DFT results

Within r2SCAN, AgLaOSe in P4/nmm is found to have a volume of the unit cell (Z = 2) of 160.6 Å³. Within r2SCAN, Ga₂Ca₂Se₂S₃ in Pbca is found to have a volume of the unit cell (Z = 8) of 1783 Å³ and a volume per atom of 24.77 Å³. CsCaCO3F in P-6m2 was studied in PBEsol, where its volume of the unit cell equals 111.3 Å³ and its number of atoms in the cell equals 7. wurtzite-derived WZn₃N₄ was studied in rev-vdW-DF2, where its volume of the unit cell (16 atoms) equals 199.3 Å³. Ag₂B₂SeS₃ in P1 was studied in HSE06 (remark: doubtful: it relaxed to a cell whose proportions differ from the given one's by over 8%), where its volume of the unit cell equals 178.2 Å³, its number of atoms in the cell equals 8 and its volume per atom equals 22.27 Å³. Within r²SCAN+D3(BJ), Sc₂GeS₄ in R3̄m is found to have a volume of the unit cell (hexagonal axes) of 475.4 Å³ and a number of atoms in the cell of 21. Within PBEsol, In₂Ir in I4/mcm is found to have a volume of the unit cell of 235.6 Å³ and a number of atoms in the cell of 12. mercury thiochromite in Fd3̄m was studied in SCAN, where its volume of the unit cell (56 atoms) equals 1083 Å³ and its volume per atom equals 19.34 Å³. Within LDA, IrMgPb₂O₆ in Fm3̄m is found to have a volume of the unit cell of 480.7 Å³ and a number of atoms in the cell of 40. Within LDA, cubic niobium(III) nitride is found to have a volume of the unit cell of 82.74 Å³, a number of atoms in the cell of 8 and a volume per atom of 10.34 Å³. Within vdW-DF-cx, SnHfCd₂O₆ in C2/m is found to have a volume of the unit cell of 252.8 Å³, a number of formula units Z of 2 and a volume per atom of 12.64 Å³. Within SOGGA11, ZnZrMg in P4/nmm is found to have a volume of the unit cell of 124.7 Å³ and a number of formula units Z of 2. C15 lanthanum dialuminide was studied in PBEsol, where its volume of the unit cell (24 atoms) equals 523.6 Å³. Within PET-MAD-S 1.6 (machine-learned potential), Sc3InGa2N6 in P2/m is found to have a volume of the unit cell (12 atoms) of 131.1 Å³ and a volume per atom of 10.93 Å³. RuCdP₂ in R3m was studied in PBE, where its volume of the unit cell (hexagonal axes, 12 atoms) equals 253.7 Å³ and its volume per atom equals 21.14 Å³. ZrPd6Pt2 in C2/m was studied in r2SCAN, where its volume of the unit cell equals 279.9 Å³ and its number of formula units Z equals 2. Within PBEsol, Cu₃Ta₂ in I4/mmm is found to have a volume of the unit cell of 139.3 Å³ and a number of atoms in the cell of 10. Within SCAN, Ti₃HfSi₄ in Pmmm is found to have a volume of the unit cell of 121.6 Å³ and a number of formula units Z of 1. Within PBEsol, W2ZrSi2 in I4/mmm is found to have a volume of the unit cell of 163.1 Å³ and a number of formula units Z of 2. RuZnSn in Fdd2 was studied in r2SCAN, where its volume of the unit cell equals 382.6 Å³ and its number of formula units Z equals 8. thallic chloride in I4/mmm was studied in r²SCAN+rVV10, where its volume of the unit cell (8 atoms) equals 229.5 Å³. W₅As₄ in I4/m was studied in PBEsol, where its volume of the unit cell equals 299.2 Å³ and its number of formula units Z equals 2. Within PBEsol, Ga8C4S2TeSe in Imm2 is found to have a volume of the unit cell of 452.9 Å³, a number of atoms in the cell of 32 and a volume per atom of 14.15 Å³. Within LDA, YZrAs2 in R-3m is found to have a volume of the unit cell (hexagonal axes, 12 atoms) of 252.9 Å³.